Computed values

* HfZnSr2S5 (Cmc21), n-type carriers: r²SCAN with spin–orbit coupling Seebeck coefficient at 900 K and a carrier concentration of 1e+18 cm⁻³ -615 μV/K, Seebeck coefficient at 900 K and a carrier concentration of 1e+19 cm⁻³ -417 μV/K, Seebeck coefficient at 900 K and a carrier concentration of 1e+20 cm⁻³ -222 μV/K, Seebeck coefficient at 900 K and a carrier concentration of 1e+21 cm⁻³ -56 μV/K
* ErAlGe (Cmcm), electrons: r²SCAN with spin–orbit coupling (remark: The undoped crystal's own electrons and holes change the coefficient by 10 μV/K or more up to 10²¹ per cm³ at 300 K, up to 10²¹ at 600 K and up to 10²¹ at 900 K, and the second set's often at heavier doping and lower temperature too. Those values, of which some even have their sign reversed, hang on the overlap, and on giving electrons and holes the same relaxation time. r2SCAN can close a real gap) Seebeck coefficient at 900 K and a carrier concentration of 1e+18 cm⁻³ 14 μV/K, Seebeck coefficient at 900 K and a carrier concentration of 1e+19 cm⁻³ 14 μV/K, Seebeck coefficient at 900 K and a carrier concentration of 1e+20 cm⁻³ 14 μV/K, Seebeck coefficient at 900 K and a carrier concentration of 1e+21 cm⁻³ 12 μV/K
* Zn2GeSiN4 (I-4), holes: HSE06 with spin–orbit coupling Seebeck coefficient at 900 K and a carrier concentration of 1e+18 cm⁻³ 864 μV/K, Seebeck coefficient at 900 K and a carrier concentration of 1e+19 cm⁻³ 666 μV/K, Seebeck coefficient at 900 K and a carrier concentration of 1e+20 cm⁻³ 468 μV/K, Seebeck coefficient at 900 K and a carrier concentration of 1e+21 cm⁻³ 270 μV/K
* IrSbSe4 (C2/m), free holes: HSE06 with spin–orbit coupling Seebeck coefficient at 900 K and a carrier concentration of 1e+18 cm⁻³ 428 μV/K, Seebeck coefficient at 900 K and a carrier concentration of 1e+19 cm⁻³ 441 μV/K, Seebeck coefficient at 900 K and a carrier concentration of 1e+20 cm⁻³ 256 μV/K, Seebeck coefficient at 900 K and a carrier concentration of 1e+21 cm⁻³ 118 μV/K
* HfIn2S3 (P21/m), free holes: r²SCAN with spin–orbit coupling (remark: The undoped crystal's own electrons and holes change the coefficient by 10 μV/K or more up to 10¹⁹ per cm³ at 300 K, up to 10²⁰ at 600 K and up to 10²⁰ at 900 K, and the second set's often at heavier doping and lower temperature too. Those values, of which some even have their sign reversed, hang on the gap, and on giving electrons and holes the same relaxation time. r2SCAN usually makes a gap too narrow. HSE06 gives these bands a gap of 0.11 eV) Seebeck coefficient at 900 K and a carrier concentration of 1e+18 cm⁻³ -33 μV/K, Seebeck coefficient at 900 K and a carrier concentration of 1e+19 cm⁻³ -22 μV/K, Seebeck coefficient at 900 K and a carrier concentration of 1e+20 cm⁻³ 62 μV/K, Seebeck coefficient at 900 K and a carrier concentration of 1e+21 cm⁻³ 35 μV/K
* InBiS (C2/m), free holes: HSE06 with spin–orbit coupling Seebeck coefficient at 900 K and a carrier concentration of 1e+18 cm⁻³ 28 μV/K, Seebeck coefficient at 900 K and a carrier concentration of 1e+19 cm⁻³ 288 μV/K, Seebeck coefficient at 900 K and a carrier concentration of 1e+20 cm⁻³ 213 μV/K, Seebeck coefficient at 900 K and a carrier concentration of 1e+21 cm⁻³ 47 μV/K
* ZrAlSbO6 (P42nm), free holes: HSE06 with spin–orbit coupling Seebeck coefficient at 900 K and a carrier concentration of 1e+18 cm⁻³ 703 μV/K, Seebeck coefficient at 900 K and a carrier concentration of 1e+19 cm⁻³ 504 μV/K, Seebeck coefficient at 900 K and a carrier concentration of 1e+20 cm⁻³ 308 μV/K, Seebeck coefficient at 900 K and a carrier concentration of 1e+21 cm⁻³ 131 μV/K
* Li3P7 (P212121), n-type carriers: r²SCAN with spin–orbit coupling Seebeck coefficient at 900 K and a carrier concentration of 1e+18 cm⁻³ -761 μV/K, Seebeck coefficient at 900 K and a carrier concentration of 1e+19 cm⁻³ -563 μV/K, Seebeck coefficient at 900 K and a carrier concentration of 1e+20 cm⁻³ -365 μV/K, Seebeck coefficient at 900 K and a carrier concentration of 1e+21 cm⁻³ -169 μV/K
* α-Be3N2, n-type carriers: r²SCAN with spin–orbit coupling Seebeck coefficient at 900 K and a carrier concentration of 1e+18 cm⁻³ -584 μV/K, Seebeck coefficient at 900 K and a carrier concentration of 1e+19 cm⁻³ -387 μV/K, Seebeck coefficient at 900 K and a carrier concentration of 1e+20 cm⁻³ -202 μV/K, Seebeck coefficient at 900 K and a carrier concentration of 1e+21 cm⁻³ -71 μV/K
* InN (F-43m), holes: r²SCAN with spin–orbit coupling (remark: The undoped crystal's own electrons and holes change the coefficient by 10 μV/K or more up to 10²⁰ per cm³ at 300 K, up to 10²⁰ at 600 K and up to 10²⁰ at 900 K, and the second set's often at heavier doping and lower temperature too. Those values, of which some even have their sign reversed, hang on the gap, and on giving electrons and holes the same relaxation time. r2SCAN can close a real gap. HSE06 gives these bands a gap of 0.48 eV) Seebeck coefficient at 900 K and a carrier concentration of 1e+18 cm⁻³ -42 μV/K, Seebeck coefficient at 900 K and a carrier concentration of 1e+19 cm⁻³ -16 μV/K, Seebeck coefficient at 900 K and a carrier concentration of 1e+20 cm⁻³ 200 μV/K, Seebeck coefficient at 900 K and a carrier concentration of 1e+21 cm⁻³ 182 μV/K
* HgCu2SiTe3S (Cm), free holes: HSE06 with spin–orbit coupling Seebeck coefficient at 900 K and a carrier concentration of 1e+18 cm⁻³ 385 μV/K, Seebeck coefficient at 900 K and a carrier concentration of 1e+19 cm⁻³ 394 μV/K, Seebeck coefficient at 900 K and a carrier concentration of 1e+20 cm⁻³ 227 μV/K, Seebeck coefficient at 900 K and a carrier concentration of 1e+21 cm⁻³ 114 μV/K
* HgCu2SiSe4 (I-42m), n-type carriers: r²SCAN with spin–orbit coupling (remark: The undoped crystal's own electrons and holes change the coefficient by 10 μV/K or more up to 10¹⁸ per cm³ at 600 K and up to 10¹⁹ at 900 K, and the second set's often at heavier doping and lower temperature too. Those values hang on the gap, and on giving electrons and holes the same relaxation time. r2SCAN usually makes a gap too narrow. HSE06 gives these bands a gap of 0.88 eV) Seebeck coefficient at 900 K and a carrier concentration of 1e+18 cm⁻³ -114 μV/K, Seebeck coefficient at 900 K and a carrier concentration of 1e+19 cm⁻³ -148 μV/K, Seebeck coefficient at 900 K and a carrier concentration of 1e+20 cm⁻³ -136 μV/K
* TiS (P-6m2), n-type carriers: HSE06 with spin–orbit coupling Seebeck coefficient at 900 K and a carrier concentration of 1e+18 cm⁻³ 32 μV/K, Seebeck coefficient at 900 K and a carrier concentration of 1e+19 cm⁻³ 31 μV/K, Seebeck coefficient at 900 K and a carrier concentration of 1e+20 cm⁻³ 27 μV/K, Seebeck coefficient at 900 K and a carrier concentration of 1e+21 cm⁻³ -19 μV/K
* RuNiTi2Sb2 (I-42d), free holes: HSE06 with spin–orbit coupling Seebeck coefficient at 900 K and a carrier concentration of 1e+18 cm⁻³ 129 μV/K, Seebeck coefficient at 900 K and a carrier concentration of 1e+19 cm⁻³ 496 μV/K, Seebeck coefficient at 900 K and a carrier concentration of 1e+20 cm⁻³ 367 μV/K, Seebeck coefficient at 900 K and a carrier concentration of 1e+21 cm⁻³ 189 μV/K
* Ag2Ba2TeSF2 (P4mm), n-type carriers: r²SCAN with spin–orbit coupling Seebeck coefficient at 900 K and a carrier concentration of 1e+18 cm⁻³ -515 μV/K, Seebeck coefficient at 900 K and a carrier concentration of 1e+19 cm⁻³ -320 μV/K, Seebeck coefficient at 900 K and a carrier concentration of 1e+20 cm⁻³ -144 μV/K
* Na3Sn2ClF6 (R-3c), electrons: HSE06 with spin–orbit coupling Seebeck coefficient at 900 K and a carrier concentration of 1e+18 cm⁻³ -692 μV/K, Seebeck coefficient at 900 K and a carrier concentration of 1e+19 cm⁻³ -494 μV/K, Seebeck coefficient at 900 K and a carrier concentration of 1e+20 cm⁻³ -297 μV/K, Seebeck coefficient at 900 K and a carrier concentration of 1e+21 cm⁻³ -114 μV/K
* Sn5Se7 (C2/m), electrons: HSE06 with spin–orbit coupling Seebeck coefficient at 900 K and a carrier concentration of 1e+21 cm⁻³ -24 μV/K
* wurtzite-stannite CdCu2SiSe4, n-type carriers: r²SCAN with spin–orbit coupling (remark: The undoped crystal's own electrons and holes change the coefficient by 10 μV/K or more up to 10¹⁸ per cm³ at 900 K, and the second set's often at heavier doping and lower temperature too. Those values hang on the gap, and on giving electrons and holes the same relaxation time. r2SCAN usually makes a gap too narrow. HSE06 gives these bands a gap of 1.53 eV) Seebeck coefficient at 900 K and a carrier concentration of 1e+18 cm⁻³ -365 μV/K, Seebeck coefficient at 900 K and a carrier concentration of 1e+19 cm⁻³ -196 μV/K, Seebeck coefficient at 900 K and a carrier concentration of 1e+20 cm⁻³ -77 μV/K
* In2Zn3F8 (C2/m), free holes: HSE06 with spin–orbit coupling Seebeck coefficient at 900 K and a carrier concentration of 1e+18 cm⁻³ 712 μV/K, Seebeck coefficient at 900 K and a carrier concentration of 1e+19 cm⁻³ 514 μV/K, Seebeck coefficient at 900 K and a carrier concentration of 1e+20 cm⁻³ 317 μV/K, Seebeck coefficient at 900 K and a carrier concentration of 1e+21 cm⁻³ 129 μV/K
* TiZrPb2O6 (Cm), n-type carriers: HSE06 with spin–orbit coupling Seebeck coefficient at 900 K and a carrier concentration of 1e+18 cm⁻³ -655 μV/K, Seebeck coefficient at 900 K and a carrier concentration of 1e+19 cm⁻³ -457 μV/K, Seebeck coefficient at 900 K and a carrier concentration of 1e+20 cm⁻³ -266 μV/K, Seebeck coefficient at 900 K and a carrier concentration of 1e+21 cm⁻³ -110 μV/K
* defect chalcopyrite Ga2HgTe4, free holes: r²SCAN with spin–orbit coupling (remark: The undoped crystal's own electrons and holes change the coefficient by 10 μV/K or more up to 10¹⁸ per cm³ at 900 K, and the second set's often at heavier doping and lower temperature too. Those values hang on the gap, and on giving electrons and holes the same relaxation time. r2SCAN usually makes a gap too narrow. HSE06 gives these bands a gap of 1.25 eV) Seebeck coefficient at 900 K and a carrier concentration of 1e+18 cm⁻³ 530 μV/K, Seebeck coefficient at 900 K and a carrier concentration of 1e+19 cm⁻³ 417 μV/K, Seebeck coefficient at 900 K and a carrier concentration of 1e+20 cm⁻³ 241 μV/K, Seebeck coefficient at 900 K and a carrier concentration of 1e+21 cm⁻³ 103 μV/K
* Sr5Sb3F (I4/mcm), n-type carriers: r²SCAN with spin–orbit coupling (remark: The undoped crystal's own electrons and holes change the coefficient by 10 μV/K or more up to 10¹⁸ per cm³ at 900 K, and the second set's often at heavier doping and lower temperature too. Those values hang on the gap, and on giving electrons and holes the same relaxation time. r2SCAN usually makes a gap too narrow. HSE06 gives these bands a gap of 0.99 eV) Seebeck coefficient at 900 K and a carrier concentration of 1e+18 cm⁻³ -413 μV/K, Seebeck coefficient at 900 K and a carrier concentration of 1e+19 cm⁻³ -454 μV/K, Seebeck coefficient at 900 K and a carrier concentration of 1e+20 cm⁻³ -265 μV/K, Seebeck coefficient at 900 K and a carrier concentration of 1e+21 cm⁻³ -96 μV/K
* CdI2-type MgI2, free holes: HSE06 with spin–orbit coupling Seebeck coefficient at 900 K and a carrier concentration of 1e+18 cm⁻³ 724 μV/K, Seebeck coefficient at 900 K and a carrier concentration of 1e+19 cm⁻³ 526 μV/K, Seebeck coefficient at 900 K and a carrier concentration of 1e+20 cm⁻³ 329 μV/K, Seebeck coefficient at 900 K and a carrier concentration of 1e+21 cm⁻³ 147 μV/K
* α-Ga4GeO8 (C2/m), n-type carriers: HSE06 with spin–orbit coupling Seebeck coefficient at 900 K and a carrier concentration of 1e+18 cm⁻³ -479 μV/K, Seebeck coefficient at 900 K and a carrier concentration of 1e+19 cm⁻³ -284 μV/K, Seebeck coefficient at 900 K and a carrier concentration of 1e+20 cm⁻³ -115 μV/K